Calculated properties

Formula & Space group & System & Method & Remark & Result \\
\hline
Sc$_{13}$Ge$_{16}$ & Cmcm & - & r2SCAN & - & theoretical density 5.30 g/cm^3; energy relative to competing phases 14 meV/atom; cohesion energy 4.73 eV per atom; DOS at E$_{F}$ 0.46 per eV per atom \\
Co$_{5}$FeGe$_{2}$ & P4/mmm & - & r2SCAN & - & theoretical density 9.04 g/cm^3; energy relative to competing phases 15 meV/atom; cohesion energy 4.62 eV per atom; DOS at E$_{F}$ 0.38 per eV per atom \\
amorphous Fe$_{0.72}$Nb$_{0.16}$B$_{0.12}$ & - & - & r2SCAN & a learned potential made the glass & mass per unit volume 7.73 g/cm^3 \\
HoGaBr6 & P-1 & - & r2SCAN+rVV10 & - & theoretical density 4.62 g/cm^3; energy relative to competing phases 18 meV/atom \\
amorphous Ta76Nb24 oxide & - & - & r2SCAN+rVV10 & a learned potential made the glass & density (d) 6.640 g/cm^3; Young's modulus of elasticity 91.1 GPa; mean coordination of the cations 5.62; average bond length 1.954 Å; per-atom formation energy -2.98 eV per atom \\
B2 ScAl & Pm-3m & - & r2SCAN & - & theoretical density 3.12 g/cm^3; energy relative to competing phases 6 meV/atom; cohesion energy 4.28 eV per atom; DOS at E$_{F}$ 0.36 per eV per atom \\
ordered MgS$_{0.25}$Se$_{0.5}$Te$_{0.25}$ & C222 & C222 order & HSE06 & - & theoretical density 3.198 g/cm^3; mean nearest-neighbour distance 2.540 Å; unit-cell parameter a 5.985 Å; b 18.05 Å; cell length c 11.96 Å \\
TlSbS$_{3}$ & Cmc2$_{1}$ & - & rVV10 & - & theoretical density 5.553 g/cm^3; mean nearest-neighbour distance 2.676 Å; unit-cell parameter a 3.957 Å; b 18.77 Å; cell length c 6.801 Å; mean Tl-site bond distance (CN = 5) 2.787 Å \\